First-principles data

AgVP$_2$O$_7$ (P2$_1$/c), (0 0 1) face, outermost layer 2 O, subsurface P$_2$O, 2 O and O by r²SCAN+U -> occupied surface-state level above the bulk VBM 0.46 eV, average surface stress (f$_{xx}$ + f$_{yy}$)/2 (positive in tension) 0.2 N/m
C$_5$H$_4$N$_2$O$_5$Pb (P2$_1$/c), (0 1 1) face, outermost layer HO, subsurface CN (out of C$_2$H$_5$ON$_2$), CH$_5$ON (out of C$_2$H$_5$ON$_2$) and C by r²SCAN+rVV10 -> occupied surface-state level above the bulk VBM 0.42 eV, average surface stress (f$_{xx}$ + f$_{yy}$)/2 (positive in tension) 0.3 N/m
Mg$_4$NiO$_5$ (C2/m), (1 0 1) face, outermost layer Mg$_4$NiO$_5$, subsurface Mg$_4$NiO$_5$ by r²SCAN+U -> occupied surface-state level above the bulk VBM 0.20 eV, offset of the empty surface band minimum below the bulk CBM 0.73 eV, average surface stress (f$_{xx}$ + f$_{yy}$)/2 (positive in tension) 3.5 N/m
ordered Sn$_{0.75}$Ge$_{0.25}$O$_2$ (Immm), (0 1 0) face, outermost layer 2 O, subsurface Sn$_3$GeO$_4$ by r²SCAN -> occupied surface-state level above the bulk VBM 0.65 eV, average surface stress (f$_{xx}$ + f$_{yy}$)/2 (positive in tension) 0.8 N/m